Simulation summary

1. NbZr3N4 [#65]: PBE cell volume V 188.4 Å³, number of atoms in the cell 16, volume per atom 11.78 Å³
2. YAl3N4 [#156]: MACE-MPA-0 (machine-learned potential) cell volume V 99.54 Å³, number of atoms in the cell 8, volume per atom 12.44 Å³
3. rocksalt HgTe: r²SCAN+rVV10 cell volume V (8 atoms) 222.7 Å³, volume per atom 27.84 Å³
4. BaC6F [P63/mmc]: r2SCAN cell volume V (Z = 2) 184.8 Å³
5. Cu2AlInW4O16 [C2]: r2SCAN cell volume V 530.7 Å³, number of formula units Z 2, volume per atom 11.06 Å³
6. SrCu2SiSe4 [I222]: r2SCAN cell volume V (16 atoms) 377.3 Å³
7. CsMnCrF6 [#74]: r²SCAN+U cell volume V 585.7 Å³, number of atoms in the cell 36
8. Cu16Zn8InSn7HTe7Se24 [#8]: HSEsol cell volume V 3020 Å³, number of formula units Z 2, volume per atom 23.59 Å³
9. Bi4Sb2Te3 [#164]: r²SCAN+D4 cell volume V 303.1 Å³, number of atoms in the cell 9
10. BaCaPtO3 [#12]: r2SCAN cell volume V (24 atoms) 370.5 Å³
11. ordered SnPbSe0.5S1.5 [#123]: PBE cell volume V (8 atoms) 214.2 Å³, volume per atom 26.77 Å³
12. NaHS [R3m]: PBEsol cell volume V (hexagonal axes) 149.3 Å³, number of atoms in the cell 9
13. CeRh3 [#221]: optB86b-vdW cell volume V 65.52 Å³, number of atoms in the cell 4
14. VNi2Al [#123]: MS-PBEl cell volume V (4 atoms) 47.11 Å³
15. Pt3IrSi2 [#115]: r2SCAN cell volume V (Z = 1) 90.80 Å³
16. NbBr5 [#2]: BEEF-vdW cell volume V 439.9 Å³, number of atoms in the cell 12, volume per atom 36.66 Å³